Simulation summary

Task: estimate the r²SCAN result for Ir₄WV₃ (space group Pmmm, No. 47).
Answer: heat of formation -0.48 eV atom⁻¹

Q: What does PBEsol+DMFT give for Cu₃Pt₂Co₂ (space group I4mm, No. 107)?
A: The largest long-lived d-shell local moment in the paramagnetic state is 1.607 μ_B and the largest instantaneous d-shell magnetic moment is 1.848 μ_B.

Q: What does r²SCAN with spin–orbit coupling give for conduction-band electrons in ZnY₂O₄ (space group C2/m, No. 12)?
A: The Seebeck coefficient (1e+18 cm⁻³ doping, 600 K) is -514 μV/K, the Seebeck coefficient (1e+19 cm⁻³ doping, 600 K) is -317 μV/K, the Seebeck coefficient (1e+20 cm⁻³ doping, 600 K) is -139 μV/K and the Seebeck coefficient (1e+21 cm⁻³ doping, 600 K) is -30 μV/K.

Task: estimate the r²SCAN result for ReLa₂O₅ (space group I4/m, No. 87).
Answer: calculated lowest direct bandgap 1.31 eV

Task: estimate the PET-MAD-S 1.6 (machine-learned potential) result for HfZrGa2 (space group C2).
Answer: atomic volume 18.8 Å³/atom

Task: estimate the PBEsol result for Pt₂CaB₂C (space group I4/mmm, No. 139).
Answer: frequency of the lowest Γ-point optical mode (negative values denote imaginary frequencies) 103.3 cm^-1, phonon contribution to the basal-plane electrical resistivity at 300 K 14.64 μΩ·cm, c-axis ρ_e-ph at 300 K 15.67 μΩ·cm, electron-phonon coupling parameter 0.212 and mean free path of electrons at 300 K 19.87 nm

Task: estimate the PBEsol result for Sc₃La₂P₄As (space group Imm2, No. 44) (ε_biax = +0.8% in the (010) plane).
Answer: atomic volume 22.3 Å³/atom

Task: estimate the r²SCAN+rVV10 result for the (100) facet of TlSe-type In₀.₅Ga₀.₅Se (space group I4/mcm, No. 140) (remark: perhaps lowered by a distortion).
Answer: surface energy σ 0.32 J m⁻²

Q: What does r²SCAN give for CuNiMg₆ (space group Amm2, No. 38)?
A: The closest Mg–Ni contact distance is 2.71 Å, the closest Mg–Cu contact distance is 2.73 Å and the nearest-neighbour spacing d(Mg–Mg) is 2.82 Å.

Q: What does PBEsol give for TaNbNi (space group Fmmm)?
A: The average DOS within approximately ±0.2 eV of the Fermi level is 1.081 states/eV per atom, the polycrystalline shear modulus in the Voigt-Reuss-Hill approximation is 76.71 GPa, the aggregate Young's modulus Y (VRH) is 206.3 GPa, the VRH Poisson's ratio is 0.344, the polycrystalline P-wave velocity is 5.174 km s⁻¹ and the transverse sound velocity v_t of the polycrystalline aggregate is 2.520 km s⁻¹.

Q: What does PBEsol give for ordered Cd₀.₅Hg₀.₅S (space group I4̄2d, No. 122) (ε_biax = +1.5% in the (100) plane)?
A: The atomic volume is 25.2 Å³/atom.

Task: estimate the r²SCAN result for Sc₈As₄PS₃ (space group R3̄m, No. 166).
Answer: resistivity at 300 K with current parallel to a 17 μΩ·cm and ρ_c(300 K) 17 μΩ·cm

Q: What does r²SCAN+U, harmonic give for Sr2YMn2FeO9 (space group P-3c1)?
A: The lowest q = 0 optical phonon wavenumber at the r2SCAN+U level (negative for an unstable mode) is 47 cm^-1, the r2SCAN+U maximum zone-center phonon frequency without the nonanalytic correction is 712 cm^-1, the min ω_ph(q) over cell-doubling q (r2SCAN+U, < 0 if imaginary) is 48 cm^-1, the wavenumber of the largest imaginary mode at the r²SCAN+U level (written as negative, 0 if absent) is 0 cm^-1, the highest lattice vibrational frequency from r2SCAN with a Hubbard U correction is 728 cm^-1 and the average phonon frequency (r2SCAN+U) is 335 cm^-1.

Task: estimate the r²SCAN+rVV10 result for Tl2CO3 (space group C2/m).
Answer: electron effective mass 0.59 mₑ

Q: What does r²SCAN with spin–orbit coupling give for W₃Te₂Se₄ (space group P6̄m2, No. 187) (remark: The undoped crystal's own electrons and holes change the coefficient by 10 μV/K or more up to 10¹⁸ per cm³ at 600 K and up to 10¹⁹ at 900 K, and the second set's often at heavier doping and lower temperature too. Those values, of which some even have their sign reversed, hang on the gap, and on giving electrons and holes the same relaxation time. r2SCAN usually makes a gap too narrow. HSE06 gives these bands a gap of 0.77 eV)?
A: The n_i(300 K) is 8e+14 cm^-3, the n_i(600 K) is 4e+17 cm^-3 and the n_i(900 K) is 4.6e+18 cm^-3.

Q: What does r²SCAN give for ZnAg₂LaF₈ (space group P1̄, No. 2)?
A: The N(E_F) is 0.56 per eV per atom.

Q: What does PBEsol give for Ag₂Y₂Te (space group P6̄m2, No. 187)?
A: The frequency of the lowest Γ-point optical mode (negative values denote imaginary frequencies) is 47.32 cm^-1.

Q: What does r²SCAN+rVV10 give for SrAs2P (space group C2/m)?
A: The calculated density is 4.64 g/cm3, the E_hull (compound itself excluded from the hull) is 11 meV atom⁻¹ and the crystal binding energy relative to isolated atoms is 3.66 eV atom⁻¹.

Q: What does r²SCAN give for Pd₂Ni₂TiZrHfAs₄ (space group Pm, No. 6)?
A: The magnitude of the Zr quadrupole coupling constant is 6.15 MHz, the highest Zr NQR frequency is 1.84 MHz, the electric field gradient V_zz at Ti is -1.46 ×10²¹ V/m², the EFG asymmetry parameter η at the Ti site is 0.71, the magnitude of the Ti quadrupole coupling constant is 8.72 MHz and the highest Ti NQR frequency is 1.77 MHz.

Task: estimate the PBEsol result for a (001) slab of NdTeCl (thickness ≈ 8 Å, Se substituted for the outermost Te).
Answer: calculated band gap 0.30 eV

Q: What does HSE06 give for K₂RuO₅H₂ (space group P2₁2₁2₁, No. 19)?
A: The calculated band gap is 3.04 eV.

Q: What does r²SCAN give for Li2MgZrO4 (space group I-4m2)?
A: The net magnetic moment μ is 0.00 μB per atom.

Task: estimate the r²SCAN result for Au₄Cu₂La (space group I4/mmm, No. 139).
Answer: hyperbolic window width 0.00 eV and avg. Im ε_inter for λ from 800 to 2500 nm 40

Task: estimate the r²SCAN+rVV10 result for ThSiO₄ (110) (I4₁/amd)/Cu₂ZnSiS₄ (110) (Pmn2₁), fit 2.
Answer: work of separation 0.688 J m⁻², minimum distance across the interface d_min 2.01 Å and interface dipole Δ -0.548 eV

Task: estimate the r²SCAN+rVV10 result for a Pt (111)/NiSi (111) stack.
Answer: film–substrate separation 1.64 Å

Q: What does r²SCAN give for AlNi₃Fe₂ (space group Cmmm, No. 65)?
A: The average Bader volume per Fe atom is 11.1 Å3, the average Bader volume per Ni atom is 13.6 Å3 and the average Bader volume per Al atom is 5.6 Å3.

Q: What does HSE06 give for SnHfGe₂O₈ (space group Cmmm, No. 65)?
A: The lattice parameter a is 6.467 Å, the cell parameter along the b axis is 6.582 Å and the lattice constant c is 6.079 Å.

Task: estimate the r²SCAN result for Co₇Mg₄Sb₆ (space group Im3̄m, No. 229).
Answer: atomic volume 16.4 Å³/atom

Task: estimate the r²SCAN result for InCoY₃ (space group P1̄, No. 2).
Answer: relative change in magnetic moment per unit volumetric strain, (dM/M)/(dV/V) 1.77 and bulk modulus under hydrostatic loading 53.5 GPa

Q: What does r²SCAN give for Rh₂Mg₂Ca (space group P4/mbm, No. 127)?
A: The unscreened Drude plasma energy is 3.57 eV, the lowest principal unscreened plasma frequency is 2.95 eV, the first (lowest) plasmon energy is 6.59 eV, the negative of the ratio of the real to the imaginary part of the permittivity at 633 nm is 0.05, the solar absorptance of an opaque sample is 44 % and the visible light transmittance of a 10 nm film is 29 %.

Task: estimate the r²SCAN with spin–orbit coupling result for BiSrO₃ (space group C2/m, No. 12) (remark: The undoped crystal's own electrons and holes change the coefficient by 10 μV/K or more up to 10¹⁸ per cm³ at 600 K and up to 10¹⁹ at 900 K, and the second set's often at heavier doping and lower temperature too. Those values, of which some even have their sign reversed, hang on the gap, and on giving electrons and holes the same relaxation time. r2SCAN usually makes a gap too narrow. HSE06 gives these bands a gap of 0.97 eV).
Answer: undoped thermopower S at 300 K with relaxation time inversely proportional to the DOS -894 μV/K, undoped thermopower S at 600 K with relaxation time inversely proportional to the DOS -452 μV/K and undoped thermopower S at 900 K with relaxation time inversely proportional to the DOS -306 μV/K

Task: estimate the r²SCAN result for Ga₆Sr₄O₁₂Te (space group I4̄3m, No. 217).
Answer: heat of formation -2.39 eV atom⁻¹